Computed values

Within r²SCAN, a (001) slab of SZO (SrZrO3) (Pnma) (terminated by 2 O over O) is found to have a height of occupied surface states above the valence-band maximum (VBM) of 0.26 eV and an isotropic surface stress f (tensile positive) of 1.4 N/m.
Within GGA-PBEsol, NaCaAsO4 (I-4) is found to have a static k value of 5.2.